{"formula": "InAg", "sg": "P2_1/m", "xc": "r2SCAN", "optical reflectivity R at 450 nm [%]": 81, "optical reflectivity R at 550 nm [%]": 78, "optical reflectivity R at 633 nm [%]": 79, "optical reflectivity R at 650 nm [%]": 79}
{"formula": "Au6LaBa2", "sg": "P6/mmm", "xc": "r2SCAN", "optical reflectivity R at 450 nm [%]": 33, "optical reflectivity R at 550 nm [%]": 43, "optical reflectivity R at 633 nm [%]": 49, "optical reflectivity R at 650 nm [%]": 51}
{"formula": "Sc6BiSe2S3", "sg": "C2/m", "xc": "r2SCAN", "optical reflectivity R at 450 nm [%]": 31, "optical reflectivity R at 550 nm [%]": 37, "optical reflectivity R at 633 nm [%]": 42, "optical reflectivity R at 650 nm [%]": 43}
{"formula": "Tm3Sb", "sg": "P42/n", "xc": "r2SCAN+rVV10", "optical reflectivity R at 450 nm [%]": 37, "optical reflectivity R at 550 nm [%]": 44, "optical reflectivity R at 633 nm [%]": 49, "optical reflectivity R at 650 nm [%]": 50}